Formula & Space group & Theory & Result \\
\hline
Rh & - & PBE & unit cell volume (4 atoms) 56.66 Å³ \\
LiHf$_2$Ti & P4/mmm & HISS & unit cell volume 80.24 Å³; number of formula units Z 1 \\